Simulation summary

[HSE06] NiZnGe6N6 [Fm-3m]: crystallographic density Dx = 2.431 g/cm3, ⟨dNN⟩ = 1.703 Å, unit-cell edge length a = 12.07 Å, first-shell ⟨d⟩ at the Ge site = 1.618 Å